First-principles data

Compound	Symmetry	Case	Method	Remark	Result
L12 Ga3Sc	-	(111) biaxial strain, ε = -0.75%	PBE	doubtful	mean Fermi velocity 6.296 10⁵ m/s
B2 YMg	-	under uniaxial strain of +0.8% in the [110] direction	MEAM (force field)	-	energy relative to the unstrained cell 0.316 meV/atom; uniaxial stress, positive in tension 0.477 GPa
scandium aluminum nitride (Sc2AlN3)	I4/mmm	under uniaxial strain of +1.5% in the [001] direction	revPBE	-	electron effective mass 0.23 electron masses
ScTi2PtN	I4/mcm	-	r2SCAN+rVV10	-	volume 14 Å³ per atom
Ga2AlNAs2	I-4m2	-	PBE	-	volume 19 Å³ per atom
gamma′-Co3Ta	-	under uniaxial strain of +1% in the [001] direction	revPBE	-	density of states within about 0.2 eV of the Fermi level 0.921 states/eV per atom; mean Fermi velocity 2.609 10⁵ m/s
gamma-TiAl	P4/mmm	-1.5% biaxial strain in the (001) plane	PET-OMAD-S (machine-learned potential)	-	volume 16 Å³ per atom
RhTeI	P3m1	-	HSE06	-	calculated band gap 0.9 eV
Mo2WTe2O15	Cc	-	r²SCAN	without LO-TO splitting	highest zone-center phonon 1040 cm⁻¹
lanthanum copper sulfide (LaCuS2)	R-3m	-	HSE06	-	calculated least direct gap 3.62 eV
K2LiVO4	I-4	-	r²SCAN	-	density 2.77 g/cm³; energy above competing phases 28 meV/atom; cohesive energy 4.84 eV/atom
lithium rhodium iron oxide (LiRh3Fe2O8)	R3m	-	PBE+U	-	largest spin moment on one atom 4.230 μB